DFT results

| Compound | Space group | Case | Theory | Remark | Result |
|---|---|---|---|---|---|
| AuYBaTe₃ | Pnma, No. 62 | - | r2SCAN+rVV10 | - | average Ba Bader charge 1.41 e; average Y Bader charge 1.87 e; average Au Bader charge -0.44 e; average Te Bader charge -0.94 e |
| Sn₂Zn₂AsP₃(100) | C2, No. 5 | outermost layer a half layer of P, subsurface ZnSn | r2SCAN | - | surface energy 0.9 J m-2 |
| AlNi₂Mg | P4/mmm, No. 123 | +1.5% strain applied along the [110] axis | HSE06 | - | volume 13 Å³/atom |
| La2IrPd3Sn4 | P-4m2 | - | r2SCAN | - | wavelength of the dip in reflectivity 440 nm; dip reflectance 36 % |
| LiRbCl₂ | Cmcm, No. 63 | - | PBE0 | - | net magnetic moment μ 0.0 Bohr magnetons per atom |
| Mg8Ti3TaCO7N4 | P3m1 | - | r2SCAN | - | minimum ħω_p over polarizations 0.00 eV; ratio of the two largest principal plasma energies (smaller/larger) 1; planar-surface α_s 57 %; visible light transmission (VLT) at 200 nm film thickness 8 %; −ε′/ε″ (555 nm) 0.00; spectral reflectance at 555 nm 9 % |
| WBaN₃ | P2₁/c, No. 14 | - | r2SCAN+SOC | - | energy separation of the spin-split valence bands 0.00 meV; α (VB spin splitting) 0.00 eV Å; spin splitting Δ_CB 0.00 meV; CB spin-splitting coefficient α 0.00 eV Å |
| Pb4Zr3TiO12 | Cm | holes | r2SCAN+SOC | - | Seebeck coefficient (1e+18 cm⁻³ doping, 600 K) 672 μV/K; Seebeck coefficient (1e+19 cm⁻³ doping, 600 K) 474 μV/K; Seebeck coefficient (1e+20 cm⁻³ doping, 600 K) 281 μV/K; Seebeck coefficient (1e+21 cm⁻³ doping, 600 K) 117 μV/K |
| UBaPO₂ | Cmcm, No. 63 | - | r2SCAN | - | maximum local spin magnetic moment μ_spin within a sphere 0.83 μB |
| AuLiRb₂H₆ | I4/mmm, No. 139 | - | HSE06 | - | unit-cell parameter a 5.738 Å; unit-cell edge length c 10.02 Å; theoretical density 3.833 g cm⁻³; average nearest-neighbour interatomic distance 1.941 Å; shortest H–X distance (X in the first shell) 1.633 Å; longest H bond length in the first coordination shell 1.776 Å |
| anhydrous calcium sulfate | P6₂22, No. 180 | - | r2SCAN | - | elastic tensor component C11 110 GPa; elastic tensor component C12 38.6 GPa; elastic tensor component C13 37.8 GPa; elastic tensor component C33 152 GPa; elastic tensor component C44 33.8 GPa |
| La3Os2O10 | C2/m | - | r2SCAN | - | averaged La self-IFC 151 N/m; averaged Os self-IFC 712 N/m; averaged O self-IFC 197 N/m |
| Ga₅PBi₃Sb | R3m, No. 160 | - | N12 | - | formation energy per atom 0.0 eV per atom |
| LiI(110) covered by Ta₃Al₂C(110) | - | - | r2SCAN+rVV10 | this method failed a lab check: work of separation | work of separation 0.687 J m-2 |
| Ga₈Mn₄Ca | I4/mmm, No. 139 | - | r2SCAN | - | average Ca Bader charge 1.36 e; average Mn Bader charge 0.24 e; average Ga Bader charge -0.29 e |
| laitakarite (Bi₄Se₃) | - | ε_biax = +2% in the (0001) plane | rVV10 | - | calculated band-gap energy 0.0 eV |